Calculated properties

r2SCAN+rVV10 gives cubic K<sub>8</sub>ScS<sub>4</sub> in F-43m, no. 216 a transmittance of daylight through a film 200 nm thick of 26 %, a plasmonic quality −ε1/ε2 at 555 nm of 0.00, a reflectance at 555 nm of 4 % and a contrast of the reflectance between polarisations at 555 nm of 0 points.